| Crystal | Theory | n-type SBH [eV] |
|---|---|---|
| Ag(001) deposited on orthorhombic perovskite-structured LaInO3(100) | r2SCAN+rVV10 with HSE06 band edges | 1.61 |